Computed values

We ran r²SCAN on Mo<sub>16</sub>Ru<sub>19</sub>Ir<sub>18</sub>Zn<sub>27</sub> (P-4m2) (remark: the magnetic order is undecided) and found that its net spin moment is 0.01 μB/atom.